hexagonal GeLa2Ni2Si (space group P-6m2) / DFT-LDA / second-order elastic constant C33: 144.1 GPa / second-order elastic constant C44: 35.42 GPa / ν (Hill average): 0.368 / isotropic aggregate VP: 4.561 km s⁻¹ / polycrystalline transverse sound velocity: 2.087 km s⁻¹ / θD^el: 259.1 K
tetragonal SiTaZr (space group I4/mmm) / DFT (PBEsol) / second-order elastic constant C33: 345.1 GPa / second-order elastic constant C44: 86.52 GPa / ν (Hill average): 0.324
tetragonal Cr4GaZn (space group P4/nmm) / DFT (PBEsol) (remark: not the ground state; doubtful) / second-order elastic constant C33: 260.8 GPa / second-order elastic constant C44: 79.82 GPa / largest local spin magnetic moment μ_spin: 1.190 μ_B / ν (Hill average): 0.283 / isotropic aggregate VP: 6.223 km s⁻¹ / polycrystalline transverse sound velocity: 3.422 km s⁻¹
tetragonal Al4CuNiRu2 (space group P4mm) / r2SCAN meta-GGA / second-order elastic constant C33: 257.2 GPa / second-order elastic constant C44: 111.0 GPa / ν (Hill average): 0.286 / isotropic aggregate VP: 6.571 km s⁻¹ / polycrystalline transverse sound velocity: 3.596 km s⁻¹ / θD^el: 509.6 K
LaScZn4 (space group P6/mmm) / DFT (PBEsol) / second-order elastic constant C33: 118.8 GPa / second-order elastic constant C44: 24.44 GPa / polarization-averaged intraband plasma energy: 3.622 eV / basal-plane Drude plasma energy ħω_p: 3.809 eV / Drude plasma energy ħω_p along the c axis: 3.215 eV / ρ0λ averaged over transport directions: 14.51 10⁻¹⁶ Ω m²
Ru3CuAl4 (space group P4/mmm) / DFT (PBEsol) / second-order elastic constant C33: 297.9 GPa / second-order elastic constant C44: 117.7 GPa / ν (Hill average): 0.271
tetragonal Al2CuMnPt2Ti2 (space group P-4m2) / r2SCAN meta-GGA / second-order elastic constant C33: 258.4 GPa / second-order elastic constant C44: 114.5 GPa / ν (Hill average): 0.306 / isotropic aggregate VP: 5.604 km s⁻¹ / polycrystalline transverse sound velocity: 2.960 km s⁻¹ / θD^el: 409.2 K
trigonal C4SiTi2V (space group P3m1) / DFT (PBEsol) / second-order elastic constant C33: 254.8 GPa / second-order elastic constant C44: 48.78 GPa / ν (Hill average): 0.355 / isotropic aggregate VP: 8.317 km s⁻¹ / polycrystalline transverse sound velocity: 3.945 km s⁻¹ / θD^el: 581.3 K